strontium gallate in P2_1, Si replacing Ga, 2a site at x = 0.22, y = 0.67, z = 0.72, growth conditions giving the lowest defect formation energy / r2SCAN with HSE06 band edges / defect formation energy at mid-gap: -0.66 eV
ordered Sr2NBr0.8Cl0.2 in R-3m / r2SCAN meta-GGA / r2SCAN gap without SOC: 2.27 eV
TiGeSi in Cmcm / r2SCAN meta-GGA / bulk modulus B: 124 GPa
LaYO2Te in I4mm / r2SCAN meta-GGA / heat of formation: -3.26 eV/atom
Cu2CoF8 in P-1 / r2SCAN+U+rVV10 / 3d-projected electron count per Cu site in the occupied bands: 8.9 / normalized first moment of the occupied Cu 3d projected density of states about the VBM: -4.36 eV / 3d-projected electron count per Co site in the occupied bands: 6.6 / normalized first moment of the occupied Co 3d projected density of states about the VBM: -5.30 eV / 2p-projected electron count per F site in the occupied bands: 5.6 / normalized first moment of the occupied F 2p projected density of states about the VBM: -3.25 eV
LiNbO3-type ZnTiO3 in R3c, F on O's site / r2SCAN with HSE06 band edges (remark: further charges may be stable) / (0/+) defect level above the top of the valence band: 3.77 eV / (0/+) defect level below the bottom of the conduction band: 0.80 eV
Ca5SnS6 in C2/m, holes / r2SCAN+SOC / S at carrier concentration 1e+18 cm⁻³ and T = 300 K: 693 uV/K / S at carrier concentration 1e+19 cm⁻³ and T = 300 K: 494 uV/K / S at carrier concentration 1e+20 cm⁻³ and T = 300 K: 298 uV/K / S at carrier concentration 1e+21 cm⁻³ and T = 300 K: 114 uV/K
chalcopyrite copper aluminum disulfide / HSE06 hybrid DFT / c33: 115 GPa / c44: 50.1 GPa / c66: 49.3 GPa
L12 TiPd3, +1.5% strain applied along the [111] axis / r2SCAN meta-GGA / lowest q = 0 optical phonon frequency ν_opt (minus sign if imaginary): 126.9 cm^-1
alpha-NaFeO2-type SrHfN2 in R-3m / r2SCAN meta-GGA / bulk modulus B: 168 GPa
monoclinic zirconia / optB86b-vdW / orientation-averaged shear modulus G: 89.0 GPa / isotropic Young's modulus: 226 GPa / orientation-averaged Poisson's ratio: 0.269 / c11: 288 GPa / c12: 161 GPa / c13: 72.0 GPa; vs expt.: shear modulus 96.3 GPa (monoclinic, polycrystal, 298 K), Young's modulus 240 GPa (monoclinic, ceramic), Poisson's ratio 0.3 (monoclinic, ceramic)
(010)-oriented FeIr5 surface in Cm, thickness t = 4.1 Å / HSE12s / density of electronic states g(E) within roughly 0.2 eV on either side of the Fermi level: 0.485 states/eV per atom / spin polarisation near the Fermi level: -3.66 % / largest atomic spin magnetic moment: 3.903 μB
cubic rubidium selenide / r2SCAN+rVV10 shifted to the HSE06 gap / direct absorption onset at α = 10 μm⁻¹: 3.65 eV / direct-transition absorption coefficient α(589 nm): 0.00 per μm / limiting efficiency of a 0.5-micrometre-thick solar cell based on the direct absorption spectrum: 3.2 %
NaZn2Bi2 in P-3m1 / G0W0@r2SCAN / excited-electron lifetime at 2 eV from one-shot GW: 12.8 fs / hot-electron inelastic mean free path at 2 eV calculated with G0W0: 7.0 nm / hot-electron inelastic mean free path at 5 eV calculated with G0W0: 1.8 nm / G0W0 hole lifetime at 2 eV: 2.9 fs / inelastic scattering length of holes at 2 eV in the G0W0 approximation: 1.6 nm
SrGaF5 in Immm / r2SCAN meta-GGA / mean atomic volume: 15.9 Å^3/atom
SrHg2 in P6/mmm / r2SCAN meta-GGA / theoretical electronic band gap Eg with SOC included: 0.00 eV